Nb₂Cu (P4/nmm); DFT-PBEsol; cell volume V (6 atoms) 94.19 Å³